Computed values

- SnNi6Y12(111) slab in Im-3: r2SCAN adsorption energy of intact CH4 (r²SCAN) -0.18 eV
- Ta3B2(201) slab in P4/mbm: r2SCAN adsorption energy of intact CH4 (r²SCAN) -0.18 eV